DFT results

r²SCAN predicts that AsO5Sb in P2_12_12_1 (at 300 K) has a lattice thermal conductivity (a) of 9.4 W/(m K), a lattice thermal conductivity (b) of 3.8 W/(m K) and a lattice thermal conductivity (c) of 5.1 W/(m K). r2SCAN+rVV10 gives Ba2Au2SbAs in P-6m2 a volume of 28.9 Å³ per atom. r²SCAN predicts that ScV2Ge in P42/n has a density of 5.37 g/cm³, an energy above competing phases of 201 meV/atom, a cohesive energy of 4.64 eV/atom and a states at Fermi level of 0.54 per eV per atom. r2SCAN+rVV10 gives NH4B11O16(OH)2 in C2/c a nearest neighbours (H–O) of 0.98 Å, a nearest neighbours (N–H) of 1.02 Å and a nearest neighbours (B–O) of 1.34 Å.